Computed values

SrCu6As4 [I4/mmm, #139] by DFT (r2SCAN) → ρλ along the worst axis 20.2 ×10⁻¹⁶ Ω m²
amorphous N49Si46B5 at 2.811 g/cm³ by r²SCAN+rVV10 (remark: a learned potential made the glass; this method failed its lab check; its conductivities tend to be low) → 100 K thermal conductivity by the Allen-Feldman (AF) method 0.475 W m⁻¹ K⁻¹, 150 K thermal conductivity by the Allen-Feldman (AF) method 0.748 W m⁻¹ K⁻¹, 200 K thermal conductivity by the Allen-Feldman (AF) method 0.948 W m⁻¹ K⁻¹, 250 K thermal conductivity by the Allen-Feldman (AF) method 1.09 W m⁻¹ K⁻¹, 400 K thermal conductivity by the Allen-Feldman (AF) method 1.33 W m⁻¹ K⁻¹, 500 K thermal conductivity by the Allen-Feldman (AF) method 1.41 W m⁻¹ K⁻¹
MoN (11-20)/ZrCl2 (0001) stack by r²SCAN+rVV10 with HSE06 band edges (remark: this method failed a lab check: a barrier's change between two metals on one substrate) → n-type barrier height 0.524 eV, p-type barrier height 0.844 eV
KIn2 [Imma, #74] by DFT-PBEsol (remark: without LO-TO splitting) → highest phonon wavenumber at q = 0 (without LO–TO splitting) 131 1/cm